Simulation summary

At the r²SCAN + spin-orbit coupling level, orthorhombic Fe1 Mn3 Sc2 [No. 63] shows a Sc orbital moment for magnetization along the a axis of -0.002 μ_B and a μ_orb of Sc (spins ∥ c) of -0.003 μ_B.
According to r²SCAN, triclinic Mg2 O5 Ta2 [No. 2] has a formation energy of -2.72 eV per atom.